First-principles data

## monoclinic SnCd4Se2Te3 (space group C2, No. 5)
r2SCAN results
volume of the unit cell: 535.4 Å³
number of atoms in the cell: 20

## BaRh2Cu3 (space group P6/mmm)
r2SCAN results
remark: doubtful
volume of the unit cell (Z = 1): 99.96 Å³

## rock-salt tin selenide (space group Fm-3m, No. 225)
PBE results
volume of the unit cell (Z = 4): 222.7 Å³

## tetragonal Pt2CsP2 (space group I4/mmm, No. 139)
PBE results
volume of the unit cell (Z = 2): 252.2 Å³